{"formula": "YNiO3", "sg": "P21/c", "xc": "r2SCAN+U", "magnetic moment per formula unit [μB]": 1.0}
{"formula": "V3Mn3Pb2", "sg": "Pm", "xc": "revPBE", "remark": "doubtful; another spin order may be lower", "magnetic moment per formula unit [μB]": 4.53}
{"formula": "delafossite CuInO2", "sg": "R-3m", "xc": "optB86b-vdW", "magnetic moment per formula unit [μB]": 0.00}
{"formula": "Cu3Mn3Te2O16", "sg": "Cm", "xc": "r2SCAN+U", "magnetic moment per formula unit [μB]": 8.00}
{"formula": "Sc2Pt2Sn", "sg": "P4/mbm", "xc": "r2SCAN", "magnetic moment per formula unit [μB]": 0.00}
{"formula": "MnNi2Al3", "sg": "P-3m1", "xc": "r2SCAN", "magnetic moment per formula unit [μB]": 0.00}
{"formula": "LiYCo12Ni8AlB6", "sg": "F-43m", "xc": "r2SCAN", "magnetic moment per formula unit [μB]": 18.61}
{"formula": "Fe2PtPd", "sg": "Pmmm", "xc": "PBEsol", "remark": "another spin order may be lower", "magnetic moment per formula unit [μB]": 6.45}
{"formula": "SiH3I", "sg": "P2_1/c", "xc": "r2SCAN+D4", "magnetic moment per formula unit [μB]": 0.00}
{"formula": "GdB6 (gadolinium hexaboride)", "sg": "Pm-3m", "xc": "r2SCAN", "remark": "other calculations of this phase find no net moment", "magnetic moment per formula unit [μB]": 6.92}
{"formula": "V2Nb3MoC4", "sg": "P3m1", "xc": "rMS-RPBEl", "remark": "another spin order may be lower", "magnetic moment per formula unit [μB]": 0.61}
{"formula": "Mn2TiO6", "sg": "P-31m", "xc": "r2SCAN", "magnetic moment per formula unit [μB]": 0.00}